[r2SCAN] La3Mg3Pd2Pt (P-62m): absolute value of the nuclear quadrupole coupling constant of magnesium = 4.37 MHz, highest Mg NQR frequency = 1.30 MHz, principal EFG component Vzz at the Pd site = 9.98 ×10²¹ V/m², (Vxx − Vyy)/Vzz at the Pd site = 0.00, absolute value of the nuclear quadrupole coupling constant of palladium = 159 MHz, highest Pd NQR frequency = 47.8 MHz
[r2SCAN+rVV10] manganese tetrathiomolybdate (Cmm2, #35): absolute value of the nuclear quadrupole coupling constant of molybdenum = 5.08 MHz, highest Mo NQR frequency = 1.49 MHz
[r2SCAN] Ga₆Mg₂Ru (P3̄m1, #164): absolute value of the nuclear quadrupole coupling constant of ruthenium = 62.0 MHz, highest Ru NQR frequency = 18.6 MHz, principal EFG component Vzz at the Ga site = -7.06 ×10²¹ V/m², (Vxx − Vyy)/Vzz at the Ga site = 0.63, absolute value of the nuclear quadrupole coupling constant of gallium = 29.2 MHz, highest Ga NQR frequency = 15.5 MHz
[r2SCAN] Ba2Au4AlSn3 (P-4m2): absolute value of the nuclear quadrupole coupling constant of aluminum = 4.48 MHz, highest Al NQR frequency = 1.34 MHz